DFT results

ZnMg₅Sc₂ (#38) by DFT (r2SCAN) => ΔE_f -0.06 eV atom⁻¹